First-principles data

| Crystal | Space group | System | Method | Result |
|---|---|---|---|---|
| N1 O2 Sn1 Y1 | P6_3cm | - | r²SCAN | incompressibility 171 GPa |
| ZnInAlO4 | Cmcm | - | r²SCAN | distance to the convex hull 92 meV atom⁻¹; E_coh 4.94 eV/atom; density 5.59 g/cc |
| N5 Si3 Y1 | P2_12_12_1 | zirconium incorporated on the yttrium sublattice (Zr_Y), in the growth that favours it most | r²SCAN with HSE06 band edges | formation energy (charge +1, Fermi level at VBM) -1.02 eV; formation energy (charge 0, Fermi level at VBM) 2.35 eV; formation energy (charge -1, Fermi level at VBM) 6.54 eV; formation energy (charge -2, Fermi level at VBM) 11.01 eV; formation energy (charge -3, Fermi level at VBM) 15.77 eV |
| Pd8 Sc1 | I4/mmm | - | r²SCAN | spectral extent of optical hyperbolicity 0.00 eV; average interband ε₂ between 800 and 2500 nm 42 |